Simulation summary

KEuSiSe4 (P21/m) / r²SCAN+rVV10 / Fermi-level density of states: 0.62 per eV per atom
La5N6Sr (C2/m, no. 12) / r2SCAN / Fermi-level density of states: 0.77 per eV per atom
CrMn2InN (P4/mmm) / r2SCAN / Fermi-level density of states: 0.47 per eV per atom
inverse perovskite InNTb3 / r2SCAN / Fermi-level density of states: 0.36 per eV per atom
Al4FeRu5 (P4/mmm, no. 123) / r2SCAN / Fermi-level density of states: 0.77 per eV per atom
Ir4La3Zn4 (Immm, no. 71) / r2SCAN / Fermi-level density of states: 0.38 per eV per atom
CaNb3O8 (Cm) / r2SCAN / Fermi-level density of states: 0.086 per eV per atom
Co7P4 (P-6m2, no. 187) / r2SCAN / Fermi-level density of states: 0.37 per eV per atom
NbCo2Ru (P4/mmm) / r2SCAN / Fermi-level density of states: 0.58 per eV per atom
AsBi2La4N2 (C2/m, no. 12) / r²SCAN+rVV10 / Fermi-level density of states: 0.31 per eV per atom
PdPtSi (Pnma) / r2SCAN / Fermi-level density of states: 0.18 per eV per atom
Bi4O19Pd6 (I23, no. 197) / r2SCAN / Fermi-level density of states: 0.49 per eV per atom